When rhombohedral Sc3Ir4Sn (R-3m) is calculated with r²SCAN, the size of the spin moment per iridium atom with spin-orbit interaction included is 0.22 μB and the total spin magnetization with SOC is 0.77 μB per formula unit.
We ran r²SCAN on rhombohedral V4W (R-3m) and found that its DOS(E_F) is 1.25 per eV per atom.
When rhombohedral Sr2Cu3Ge (R-3m) (keeping the Sr2Pd3Ge lattice) is calculated with r²SCAN, the frequency of the lowest Γ-point optical mode (negative values denote imaginary frequencies) is -33.31 cm⁻¹.
When monoclinic MgZn7O8 (Cm) is calculated with r²SCAN, the electronic part of the relative permittivity (ε_el) is 4.06, the min ω_opt(Γ) is 89 cm⁻¹, the maximum phonon frequency ω_max at Γ (with NAC) is 604 cm⁻¹ and the mean infrared-active phonon frequency is 396 cm⁻¹.
When monoclinic La2SnBi6 (C2/m) is calculated with r²SCAN+rVV10, the shear modulus is 19.6 GPa, the elastic modulus is 50.6 GPa, the ν is 0.29, the ρ is 9.54 g/cm3, the incompressibility K is 38.3 GPa and the universal anisotropy index A^U is 1.7.
We ran r²SCAN on monoclinic IrRuO4 (P2_1/c) (1/1 superlattice) and found that its atomic volume is 9.6 Å^3/atom.
We ran EAM (force field) on rhombohedral Co2Pt3Ni2 (R3m) and found that its bulk modulus B is 201 GPa.
We ran r²SCAN+rVV10 on Cu4CdZnP16 (P-1) and found that its ρ is 4.04 g/cm3, its ΔE vs. competing phases is 33 meV/atom and its atomization energy per atom is 3.61 eV/atom.
When hole carriers in triclinic LiAlMo2O8 (P-1) is calculated with r²SCAN+SOC (remark: The holes are so heavy that they may hop rather than move in bands, which the calculation assumes), the peak thermoelectric power factor per relaxation time at room temperature is 8.6 ×10¹⁰ W/(m K² s), the peak thermoelectric power factor per relaxation time at 600 K is 11 ×10¹⁰ W/(m K² s) and the peak thermoelectric power factor per relaxation time at 900 K is 11 ×10¹⁰ W/(m K² s).
We ran r²SCAN+rVV10 on amorphous lanthanum niobium barium oxide (La0.5Nb0.37Ba0.13O1.805) (remark: a learned potential made the glass) and found that its amorphous limit of thermal conductivity (Cahill–Pohl) at room temperature is 0.68 W/m-K, its high-temperature k_min from the Cahill model is 0.73 W/m-K, its longitudinal sound velocity is 4.19 km s⁻¹ and its transverse sound velocity v_t is 2.05 km s⁻¹.
We ran r²SCAN on tetragonal Y2CuGa2 (P4/mbm) and found that its per-atom electron population of the occupied Y(4d) states is 2.1, its yttrium 4d band centre (filled states only, Fermi level at zero) is -1.70 eV, its per-atom electron population of the occupied Cu(3d) states is 9.7, its copper 3d band centre (filled states only, Fermi level at zero) is -2.82 eV, its per-atom electron population of the occupied Ga(4s) states is 1.2 and its gallium 4s band centre (filled states only, Fermi level at zero) is -6.25 eV.
We ran MACE-MPA-0 (machine-learned potential) on orthorhombic Hf2Mo (Cmcm) (+2% strain along the [010] axis, no transverse cell relaxation) and found that its frequency of the lowest Γ-point optical mode (negative values denote imaginary frequencies) is 71.58 cm⁻¹.
When rhombohedral Ag3CuSb3Se8 (R-3m) is calculated with r²SCAN, the intraband plasma frequency is 2.99 eV, the rms band velocity at the Fermi level is 4.86 ×10⁵ m/s, the product of electrical resistivity ρ and carrier mean free path λ is 30.1 ×10⁻¹⁶ Ω m², the smallest intraband plasma frequency is 2.59 eV, the maximum plasma frequency is 3.17 eV and the figure of merit ρλ along the optimal transport axis is 27.4 ×10⁻¹⁶ Ω m².
We ran r²SCAN+rVV10 on Nd2(XeF2)5(AsF6)6 (C2/m) and found that its electron density-of-states effective mass is 6.2 m₀, its N_c at room temperature is 3.9e+20 cm^-3, its energy offset of the second conduction band from the first is 0.21 eV, its valence-band hole effective mass is 26 m₀, its m*_DOS,h is 9.4 m₀ and its valence band effective density of states N_v at room temperature is 7.2e+20 cm^-3.
When half-Heusler LiMgBi (F-43m) is calculated with HSE, the electronic part of the relative permittivity (ε_el) is 10.1, the n is 3.17, the double refraction is 0.000, the normal-incidence reflectance below the band gap is 0.271 and the clamped-ion polarisability is 13.8 Å³ per formula unit.
We ran r²SCAN+rVV10 on monoclinic K2U2VSe6 (C2/m) and found that its average net Bader charge per K atom is 0.81 e, its average net Bader charge per U atom is 1.93 e, its average net Bader charge per V atom is 1.30 e and its average net Bader charge per Se atom is -1.13 e.
We ran r²SCAN+U on rhombohedral BaNi3V2O8(OH)2 (R-3m) (remark: without LO-TO splitting) and found that its highest optical phonon frequency at Γ is 3258 cm⁻¹.
When monoclinic KCuMgSe2 (P2/c) is calculated with r²SCAN+rVV10, the electric field gradient V_zz at K is 0.88 ×10²¹ V/m², the electric field gradient asymmetry η at the potassium nucleus is 0.29, the magnitude of C_Q(K) is 1.29 MHz, the highest K NQR frequency is 0.652 MHz, the electric field gradient V_zz at Cu is -9.90 ×10²¹ V/m² and the electric field gradient asymmetry η at the copper nucleus is 0.39.
When an As substitutional on Mo in orthorhombic MoP2 (Cmc2_1) (dopant: As, 12.5%) is calculated with r²SCAN, the average DOS within approximately ±0.4 eV of the Fermi level is 0.192 states/eV per atom.
When orthorhombic Mg8RuAu2 (Immm) is calculated with r²SCAN, the DOS(E_F) is 0.34 per eV per atom.
When rhombohedral Ir3Si4 (R-3m) is calculated with MACE-MPA-0 (machine-learned potential), the shear modulus (VRH average) is 56.90 GPa, the polycrystalline Young's modulus (Hill) is 155.9 GPa, the C11 is 232.3 GPa, the C12 is 181.7 GPa, the C13 is 147.1 GPa and the C33 is 414.5 GPa.
We ran r²SCAN and r²SCAN+rVV10 on tetragonal TbAgTe2 (P-42_1m) and found that its largest ω_LO among the polar modes is 172 cm⁻¹.
We ran r²SCAN on a monoclinic Ba3Al12S20(100) slab (P2_1) (remark: on (100), with the saddle 0.59 eV below the gas) and found that its dissociative adsorption barrier of gas-phase NH3 (r2SCAN) is 0.00 eV.
We ran r²SCAN+SOC on hole carriers in monoclinic Co2PdNb4Se12 (C2/m) (remark: The undoped crystal's own electrons and holes change the coefficient by 10 μV/K or more up to 10²⁰ per cm³ at 300 K, up to 10²¹ at 600 K and up to 10²¹ at 900 K, and the second set's often at heavier doping and lower temperature too. Those values, of which some even have their sign reversed, hang on the overlap, and on giving electrons and holes the same relaxation time. r2SCAN can close a real gap) and found that its 300 K Seebeck coefficient when doped to 1e+18 carriers per cubic centimeter is -29 μV K⁻¹, its 300 K Seebeck coefficient when doped to 1e+19 carriers per cubic centimeter is -26 μV K⁻¹ and its 300 K Seebeck coefficient when doped to 1e+21 carriers per cubic centimeter is 20 μV K⁻¹.
We ran r²SCAN0 on tetragonal Sr3Ga2O6 (I4/mmm) and found that its computed E_g (direct) is 4.75 eV, its ρ is 5.63 g/cm3 and its ΔE vs. competing phases is 16 meV/atom.
When amorphous Ge20As19Te61 is calculated with r²SCAN+rVV10 (remark: a learned potential made the glass; this method failed its lab check; its conductivities tend to be low), the Allen-Feldman thermal conductivity at 600 K is 0.140 W/m-K.
We ran r²SCAN+rVV10 on triclinic C6H15NO2 (P-1) and found that its 45 component of the elastic stiffness tensor in Voigt notation is -1.7 GPa, its 46 component of the elastic stiffness tensor in Voigt notation is 0.7 GPa and its 56 component of the elastic stiffness tensor in Voigt notation is 3.3 GPa.
We ran PET-OMAD-S (machine-learned potential) on tetragonal Sc3Y2N5 (I4/mmm) and found that its E_form is -1.94 eV/atom.
When SrYGa (Cmcm) is calculated with r²SCAN, the shear modulus is 22.0 GPa, the elastic modulus is 52.5 GPa, the ν is 0.19, the ρ is 3.98 g/cm3, the incompressibility K is 26.2 GPa and the universal anisotropy index A^U is 0.86.
When Ti2Cu3Ga3 (Pmmm) is calculated with r²SCAN, the Im ε_inter at ħω = 3 eV is 14 and the Im ε_inter at ħω = 5 eV is 12.
When orthorhombic YbBr2 (Pbcn) is calculated with r²SCAN+rVV10, the mass-specific isochoric heat capacity at 298 K is 0.220 J/g·K.
We ran r²SCAN on hexagonal Zr5AlSb3 (P6_3/mcm) and found that its rms atomic displacement of zirconium per Cartesian direction at 298 K is 0.069 Å, its rms atomic displacement of aluminum per Cartesian direction at 298 K is 0.074 Å and its rms atomic displacement of antimony per Cartesian direction at 298 K is 0.070 Å.